First-principles data

Within vdW-DF2, MgSn2Cl6 [C2/m, No. 12] is found to have a harmonic average of the effective mass of holes over crystal directions of 1.711 m0.

InGeP [P3m1, No. 156] (with the lattice vectors of AlGeP) was studied in DFT-r2SCAN, where its harmonic average of the effective mass of holes over crystal directions equals 0.155 m0 and its median energy of optical transitions equals 4.552 eV.